Calculated properties

MgHgSn₂P₄ (space group #82) by HSE06 -> least vertical distance from the electrons' band to the next, near its edge, in HSE06, up to 5 eV 0.95 eV